Calculated properties

According to r²SCAN, La3EuHf4O14 (R-3m) has a total spin moment of 6.00 μB per formula unit. At the GGA-PBEsol level, Ru2Co2Cu (I4mm) (remark: another spin order may be lower) shows a magnetic moment of 0.75 μB/formula unit. According to r²SCAN, FePt₅Zn₄ (P4/mmm) (remark: another spin order may be lower) has a magnetic moment per formula unit of 3.74 μB. According to r2SCAN+rVV10, AuF₃ (gold(III) fluoride) (I4/mcm) has a total magnetic moment of 0.00 μB per formula unit. At the r2SCAN+rVV10 level, Li3InO3 (P1) shows a total magnetic moment of 0.00 μB per formula unit. At the r²SCAN level, cubic perovskite barium metasilicate shows a magnetic moment of 0.00 μB/formula unit. At the r²SCAN level, Ti₃Pd₅ (P4/mmm) shows a total magnetic moment per formula unit of 0.00 μB. According to r²SCAN, PdBi (P2₁3) has a net moment per formula unit of 0.00 μB. At the r²SCAN level, Bi₂RuFeO₆ (P4/mmm) (remark: another spin order may be lower) shows a magnetic moment of 6.19 μB/formula unit. According to r²SCAN, Li2BeGe (F-43m) has a total magnetic moment of 0.00 μB per formula unit. At the r²SCAN level, KC₂O₂N₅ (P1̄) shows a total spin moment of 0.00 μB/formula unit. At the r²SCAN level, SbAs (antimony arsenide) (R3m) shows a total spin moment per formula unit of 0.00 μB. At the PBE+U level, Mn₅CoO₈ (C2/m) (remark: another spin order may be lower) shows a total magnetic moment of 2.00 μB per formula unit. According to r2SCAN+rVV10, Pt₂Ag₃ (R3̄m) has a magnetic moment per formula unit of 0.00 μB. According to r²SCAN, CaNd₂Ga₂O₇ (Cmc2₁) (remark: 4f moments left out) has a total magnetic moment per formula unit of 0.00 μB. According to r²SCAN, HfTa₄C₅ (tetratantalum hafnium pentacarbide) (I4/m) has a magnetic moment of 0.00 μB/formula unit. At the GGA-PBEsol level, full-Heusler DyPd₂Pb (remark: other calculations of this phase find no net moment) shows a magnetic moment of 4.73 μB per formula unit. At the r²SCAN level, CsNiSO₄ (Pnma) (remark: another spin order may be lower) shows a total magnetic moment per formula unit of 1.00 μB. At the r²SCAN level, Zr₂Cu₂Ga (Immm) shows a total spin moment per formula unit of 1.13 μB. At the r²SCAN level, YSc₅Ga₃ (P6₃/mcm) shows a net magnetic moment per f.u. of 2.57 Bohr magnetons. At the r²SCAN level, CsSbO2 (C2/c) shows a M_tot of 0.00 μB per formula unit. At the r2SCAN+rVV10 level, NaScGe₂S₆ (C2/c) shows a total spin moment of 0.00 μB per formula unit. According to r2SCAN+rVV10, B3 beryllium sulfide has a net magnetic moment of 0.00 μB per formula unit. At the PBE+U level, Gd3Si2S8Br (C2/c) (remark: other calculations of this phase find no net moment) shows a magnetic moment per formula unit of 21.0 μB. According to r²SCAN, Zr₆Al₂O (Fm3̄m) has a total spin moment per formula unit of 0.00 μB. According to r2SCAN+U, Ni₃Ti₂O₈ (C2/m) has a magnetic moment of 0.00 μB per formula unit. According to PBEsol+SOC, FeCoSi (P3m1) has a net magnetic moment per f.u. of 2.82 Bohr magnetons. At the r2SCAN+rVV10 level, Y₃ScH (Pm3̄m) shows a total magnetic moment per formula unit of 0.00 μB. According to r²SCAN, FeGe (iron germanide) (P4/mmm) has a net magnetic moment per f.u. of 0.00 Bohr magnetons. According to r2SCAN+rVV10, imiterite (Ag2HgS2) (P21/c) has a total spin moment per formula unit of 0.00 μB. According to r²SCAN, Co₁₁Ga (P4/mmm) has a net magnetic moment of 19.52 μB per formula unit. According to r²SCAN, ScCoPtIn (F4̄3m) has a net magnetic moment of 0.00 μB/formula unit.